Computed values

## WRuAl3 in I4mm
DFT-r2SCAN results
unit cell volume (10 atoms): 142.4 Å³

## ZrPd<sub>6</sub>In in P4/mmm
HSE12 results
volume of the unit cell: 127.4 Å³
number of formula units Z: 1

## MoPd<sub>12</sub> in Im-3
DFT-PBEsol results
conventional cell volume (Z = 2): 392.6 Å³

## Rh<sub>5</sub>Co<sub>2</sub>Zn<sub>5</sub>C<sub>3</sub> in Pmma
DFT-PBE results
unit-cell volume: 357.3 Å³
number of formula units Z: 2

## RhPt<sub>5</sub> in C2/m
optB88-vdW results
volume of the unit cell: 186.4 Å³
number of atoms in the cell: 12

## MgGe<sub>2</sub>HfO<sub>5</sub> in P3m1
r2SCAN+rVV10 results
cell volume (9 atoms): 135.0 Å³

## CaIrGe<sub>3</sub> in Pm-3n
DFT-r2SCAN results
volume of the conventional unit cell: 733.6 Å³
number of formula units Z: 8

## CdHgSSe in R3m
DFT (LDA) results
cell volume (hexagonal axes): 312.8 Å³
number of formula units Z: 3

## Y6AsPSe4 in C2/m
DFT-HSE06 results
unit cell volume: 567.8 Å³
number of formula units Z: 2

## Cs<sub>2</sub>RbMnF<sub>5</sub> in P4/mbm
PBE+U results
unit cell volume: 432.7 Å³
number of formula units Z: 2

## Nb2V2N5 in Cm
DFT-r2SCAN results
unit cell volume: 185.6 Å³
number of atoms in the cell: 18

## Ga<sub>3</sub>NBi<sub>2</sub> in P4/mmm
N12 results
cell volume (6 atoms): 119.4 Å³
volume per atom: 19.90 Å³